Calculations on monoclinic C₆H₁₈Si₂Te in C2/c, no. 15 with r2SCAN+D3(BJ) yield a volume of 11 A^3/atom.